## Al$_{2}$CaCu$_{2}$ (#139), (100)-oriented surface, 4.1-Å-thick slab
DFT (PBEsol) results
remark: doubtful
DOS near E$_{F}$ (about ±0.2 eV): 0.616 states/eV per atom

## BiTe$_{3}$Y$_{4}$ (#139), (100)-oriented surface, 12.2-Å-thick slab
HSE06 hybrid DFT results
DOS near E$_{F}$ (about ±0.2 eV): 0.428 states/eV per atom

## WCo2 (Cmcm)
r2SCAN meta-GGA results
DOS near E$_{F}$ (about ±0.2 eV): 0.995 states/eV per atom

## B$_{4}$BiN$_{2}$P (#8)
DFT (PBEsol) results
DOS near E$_{F}$ (about ±0.2 eV): 0.262 states/eV per atom

## BIn$_{3}$P$_{3}$Sb (#156), lattice fixed to that of Ga$_{3}$BP$_{3}$Sb
TPSS results
DOS near E$_{F}$ (about ±0.2 eV): 0.210 states/eV per atom

## ZnRh2In (Fm-3m), on the lattice of LiRh2In
HSE06 hybrid DFT results
DOS near E$_{F}$ (about ±0.2 eV): 0.254 states/eV per atom

## B$_{2}$Fe$_{5}$Zr (#71), in the ferromagnetic phase
DFT (PBEsol) results
DOS near E$_{F}$ (about ±0.2 eV): 0.691 states/eV per atom
DOS spin polarization near E$_{F}$: -25.55 %
largest on-site spin moment: 1.853 μB

## Si3C2Ge (I-4m2), -3% biaxial strain in the (100) plane
DFT-LDA results
DOS near E$_{F}$ (about ±0.2 eV): 0.138 states/eV per atom

## Cu$_{4}$Pt, slab model of the (001) surface, thickness of about 7 Å, with substitution of the outermost Cu by Co
DFT (PBEsol) results
DOS near E$_{F}$ (about ±0.2 eV): 1.224 states/eV per atom
DOS spin polarization near E$_{F}$: -72.77 %
largest on-site spin moment: 1.886 μB

## Ga$_{2}$LaPdPt (#129)
BLYP results
DOS near E$_{F}$ (about ±0.2 eV): 0.697 states/eV per atom

## InZr$_{3}$, slab model of the (0001) surface, thickness of about 10 Å, with substitution of the outermost In by Sn
DFT (PBEsol) results
DOS near E$_{F}$ (about ±0.2 eV): 1.287 states/eV per atom

## La2Ag3Cu (Cm)
r²SCAN+SOC results
DOS near E$_{F}$ (about ±0.2 eV): 0.738 states/eV per atom

## HfN$_{3}$Y$_{2}$ (#139)
HSE06 hybrid DFT results
DOS near E$_{F}$ (about ±0.2 eV): 0.158 states/eV per atom

## Ca$_{2}$Ga$_{3}$MgPd$_{4}$ (#115)
HSE06 hybrid DFT results
DOS near E$_{F}$ (about ±0.2 eV): 0.347 states/eV per atom

## Ru2RhNi2Al5 (P4mm)
r2SCAN meta-GGA results
DOS near E$_{F}$ (about ±0.2 eV): 0.422 states/eV per atom

## PdRh, slab model of the (11-20) surface, thickness of about 10 Å, with substitution of the outermost Pd by Pt
r2SCAN meta-GGA results
DOS near E$_{F}$ (about ±0.2 eV): 1.673 states/eV per atom

## CHf$_{2}$N (#51)
rev-vdW-DF2 results
DOS near E$_{F}$ (about ±0.2 eV): 0.366 states/eV per atom

## Ba$_{3}$Sb$_{2}$Si$_{2}$ (#71)
r2SCAN meta-GGA results
DOS near E$_{F}$ (about ±0.2 eV): 0.536 states/eV per atom

## Ti3Al (Pmmn), (001) surface, 10.1 Å film
BLYP results
DOS near E$_{F}$ (about ±0.2 eV): 1.183 states/eV per atom

## RuZr$_{3}$ (#71)
MS-PBEl results
DOS near E$_{F}$ (about ±0.2 eV): 0.965 states/eV per atom
average v$_{F}$: 3.415 10⁵ m/s

## CdLa2N2 (I4/mmm)
r2SCAN meta-GGA results
DOS near E$_{F}$ (about ±0.2 eV): 0.291 states/eV per atom
directionally averaged bare plasma frequency: 2.789 eV
free-carrier plasma energy in the ab plane: 2.035 eV
bare c-axis plasma frequency ω$_{p}$,c: 3.880 eV
directionally averaged resistivity–mean free path product: 28.70 10⁻¹⁶ Ω m²
product of resistivity and electron mean free path in the ab plane: 46.64 10⁻¹⁶ Ω m²

## BaRh (#194)
HSE03 results
DOS near E$_{F}$ (about ±0.2 eV): 0.463 states/eV per atom
average v$_{F}$: 6.652 10⁵ m/s

## B2 TiPd (Pm-3m), at 2.5 GPa
r²SCAN-L results
DOS near E$_{F}$ (about ±0.2 eV): 1.595 states/eV per atom
average v$_{F}$: 3.443 10⁵ m/s

## HfNb4CN4 (R3m)
r2SCAN meta-GGA results
DOS near E$_{F}$ (about ±0.2 eV): 0.382 states/eV per atom